- PbY2ZrO6 (R32): MACE-MPA-0 (machine-learned potential) unit-cell volume (hexagonal axes) 457.8 Å³, number of atoms in the cell 30
- AgZn2InTe4 (I-42m): HSE06 hybrid DFT unit cell volume (Z = 2) 504.0 Å³
- CsCuCd2Se3 (Ama2, no. 40): HSE06 hybrid DFT unit cell volume 811.4 Å³, number of atoms in the cell 28, volume per atom 28.98 Å³
- AgAl6 (C2/m, no. 12): BEEF-vdW conventional cell volume 233.4 Å³, number of formula units Z 2
- ZnInPS (R3m): PET-OMAD-S (machine-learned potential) unit cell volume (hexagonal axes) 271.1 Å³, number of formula units Z 3, volume per atom 22.59 Å³
- In3AlO6 (Cm, no. 8): r2SCAN+D4 unit-cell volume 240.3 Å³, number of formula units Z 2, volume per atom 12.01 Å³
- Zr4V5Mo3 (P-6m2, no. 187): DFT (PBEsol) volume of the conventional unit cell (12 atoms) 200.2 Å³
- Ta3MnS6 (P63/mcm, no. 193): DFT (PBE) cell volume V (20 atoms) 332.4 Å³